r2SCAN gives orthorhombic CuGa₆Ni₅ [Cmmm] a Fermi-level DOS projected onto Ni 3d orbitals (per eV per Ni atom) of 0.43, a Fermi-level DOS projected onto Cu 3d orbitals (per eV per Cu atom) of 0.078, a Fermi-level DOS projected onto Ga 4s orbitals (per eV per Ga atom) of 0.048 and a Fermi-level DOS projected onto Ga 4p orbitals (per eV per Ga atom) of 0.22.
r2SCAN predicts that orthorhombic BaIn₇Sn₅ [Imm2] has a Fermi-level DOS projected onto Ba 5d orbitals (per eV per Ba atom) of 0.39, a Fermi-level DOS projected onto In 5s orbitals (per eV per In atom) of 0.13, a Fermi-level DOS projected onto In 5p orbitals (per eV per In atom) of 0.28, a Fermi-level DOS projected onto Sn 5s orbitals (per eV per Sn atom) of 0.094 and a Fermi-level DOS projected onto Sn 5p orbitals (per eV per Sn atom) of 0.38.
r2SCAN gives FeRh2Cu2 [R-3m] a Fermi-level DOS projected onto Fe 3d orbitals (per eV per Fe atom) of 0.57, a Fermi-level DOS projected onto Rh 4d orbitals (per eV per Rh atom) of 0.69 and a Fermi-level DOS projected onto Cu 3d orbitals (per eV per Cu atom) of 0.20.
r2SCAN gives tetragonal Cr₂MoPd₉ [P4/mmm] a Fermi-level DOS projected onto Mo 4d orbitals (per eV per Mo atom) of 1.77, a Fermi-level DOS projected onto Cr 3d orbitals (per eV per Cr atom) of 1.51 and a Fermi-level DOS projected onto Pd 4d orbitals (per eV per Pd atom) of 0.66.
r2SCAN predicts that cubic Fe₄GaNb [F4̄3m] has a Fermi-level DOS projected onto Nb 4d orbitals (per eV per Nb atom) of 0.41, a Fermi-level DOS projected onto Fe 3d orbitals (per eV per Fe atom) of 0.41, a Fermi-level DOS projected onto Ga 4s orbitals (per eV per Ga atom) of 0.028 and a Fermi-level DOS projected onto Ga 4p orbitals (per eV per Ga atom) of 0.26.
r2SCAN gives Pd8PtSb2 [C2/m] a Fermi-level DOS projected onto Pd 4d orbitals (per eV per Pd atom) of 0.45, a Fermi-level DOS projected onto Pt 5d orbitals (per eV per Pt atom) of 1.12, a Fermi-level DOS projected onto Sb 5s orbitals (per eV per Sb atom) of 0.17 and a Fermi-level DOS projected onto Sb 5p orbitals (per eV per Sb atom) of 0.41.
r2SCAN gives Sc2HfCu4Si4 [Immm] a Fermi-level DOS projected onto Sc 3d orbitals (per eV per Sc atom) of 0.44, a Fermi-level DOS projected onto Hf 5d orbitals (per eV per Hf atom) of 0.68, a Fermi-level DOS projected onto Cu 3d orbitals (per eV per Cu atom) of 0.076 and a Fermi-level DOS projected onto Si 3p orbitals (per eV per Si atom) of 0.15.
r2SCAN predicts that tetragonal Au₃Ge₄SnSr₂ [P4̄m2] has a Fermi-level DOS projected onto Sr 4d orbitals (per eV per Sr atom) of 0.23, a Fermi-level DOS projected onto Au 5d orbitals (per eV per Au atom) of 0.11, a Fermi-level DOS projected onto Sn 5s orbitals (per eV per Sn atom) of 0.065, a Fermi-level DOS projected onto Sn 5p orbitals (per eV per Sn atom) of 0.20, a Fermi-level DOS projected onto Ge 4s orbitals (per eV per Ge atom) of 0.042 and a Fermi-level DOS projected onto Ge 4p orbitals (per eV per Ge atom) of 0.38.
r2SCAN predicts that NiAs-type ZrTe [P63/mmc] has a Fermi-level DOS projected onto Zr 4d orbitals (per eV per Zr atom) of 0.68, a Fermi-level DOS projected onto Te 5s orbitals (per eV per Te atom) of 0.004 and a Fermi-level DOS projected onto Te 5p orbitals (per eV per Te atom) of 0.035.
r2SCAN gives orthorhombic CaGa₄Pt₂ [Pnma] a Fermi-level DOS projected onto Ca 3d orbitals (per eV per Ca atom) of 0.33, a Fermi-level DOS projected onto Pt 5d orbitals (per eV per Pt atom) of 0.22, a Fermi-level DOS projected onto Ga 4s orbitals (per eV per Ga atom) of 0.071 and a Fermi-level DOS projected onto Ga 4p orbitals (per eV per Ga atom) of 0.34.
r2SCAN predicts that tetragonal CuGe₃Pt₄Y₂ [P4̄m2] has a Fermi-level DOS projected onto Y 4d orbitals (per eV per Y atom) of 0.63, a Fermi-level DOS projected onto Pt 5d orbitals (per eV per Pt atom) of 0.38, a Fermi-level DOS projected onto Cu 3d orbitals (per eV per Cu atom) of 0.13, a Fermi-level DOS projected onto Ge 4s orbitals (per eV per Ge atom) of 0.031 and a Fermi-level DOS projected onto Ge 4p orbitals (per eV per Ge atom) of 0.36.
r2SCAN gives Mg2ZrTa3N6 [C2/m] a Fermi-level DOS projected onto Zr 4d orbitals (per eV per Zr atom) of 0.30, a Fermi-level DOS projected onto Ta 5d orbitals (per eV per Ta atom) of 0.69 and a Fermi-level DOS projected onto N 2p orbitals (per eV per N atom) of 0.11.